First-principles data

Fm-3m Pd(111) on R-3m MgCN2(01-12)
functional: r2SCAN+rVV10 with HSE06 band edges
remark: this method failed a lab check: a barrier's change between two metals on one substrate
electron barrier: 3.00 eV
hole barrier: 2.02 eV

CsDyGeI6 (space group P312)
functional: r2SCAN+rVV10
hole mass (in the ab plane): 9.2 m_e
hole mass (along c): 33 m_e

tetragonal LiTlS (space group P4/nmm)
functional: vdW-DF2
formation energy: -1.0 eV per atom

triclinic Ba₄Ge₂Te₅Se₃ (space group P1)
functional: r2SCAN+rVV10
nearest neighbours (Ge–Se): 2.35 Å
nearest neighbours (Ge–Te): 2.56 Å
nearest neighbours (Ba–Se): 3.28 Å

rhombohedral CuW₂O₆ (space group R32)
functional: r²SCAN
mean ε2 of the transitions between bands from 800 to 2500 nm: 2.9
mean absorption of a small sphere in water from 700 to 1350 nm: 19.9 μm² per μm³
mean absorption of a small sphere in water from 400 to 700 nm: 22.1 μm² per μm³

monoclinic La₄FeOS₆ (space group Cm)
functional: HSE06
calculated least direct gap: 1.95 eV

tetragonal CdZn₂BeS₄ (space group I-42m), P_S
functional: r2SCAN+rVV10, against HSE06's band edges
defect's acceptor level, above the valence-band top: 1.18 eV
defect's deepest level, from the nearer band edge: 1.18 eV
peak energy of the acceptor's emission: 1.98 eV
defect's classical barrier to capture: 2.65 eV

tetragonal carbon dioxide (space group P4₂/mnm)
functional: rMS-RPBEl
electron effective mass: 0.77 electron masses